With r2SCAN, we obtain for SrCuAu4Zn2 [R-3m] a Sr-site V_zz of -1.53 ×10²¹ V/m², an asymmetry parameter of the electric field gradient at Sr of 0.00, a Sr NQCC (absolute value) of 11.3 MHz, a position of the highest-frequency peak in the strontium NQR spectrum of 1.88 MHz, a Cu-site V_zz of 0.35 ×10²¹ V/m² and an asymmetry parameter of the electric field gradient at Cu of 0.00.

Calculations on Ru2HfIn [Fm-3m] with r2SCAN yield a rigidity modulus of 86.7 GPa, a Young's modulus (Y) of 227 GPa, a Poisson ratio of 0.31, a density of 12.4 g cm⁻³, a bulk modulus of 199 GPa and a universal elastic anisotropy index of 0.13.

With r2SCAN, we obtain for Na6Al2As3P [Cm] an a-axis lattice constant of 15.13 angstrom, a unit-cell edge length b of 6.121 angstrom, a c-axis length of 6.859 angstrom, a density of 2.623 g cm⁻³, an average nearest-neighbor distance of 2.677 angstrom and a β (conventional cell) of 116.8 degrees.

Calculations on Sr2HgNpO6 [C2/m, monoclinic] with r2SCAN shifted to the HSE06 gap yield a long-wavelength refractive index of 2.14, an ε_inf of 4.58, a real refractive index (589 nm) of 2.23, a long-wavelength Δn of 0.064, a double refraction for 589 nm light of 0.085 and a ν_d of 17.